Formula; Symmetry; Method; Formation energy [eV/atom]
Ag2HfO3; No. 146; DFT (r2SCAN); -1.93